Within BEEF-vdW, MgCu2-type YFe2 is found to have a spin moment of Y of 0.42 μB and a spin moment of Fe of 2.27 μB. In experiments on it, the ordered moment is 1.77 μB (cubic, for Fe, from net magnetization and neutron Y moment).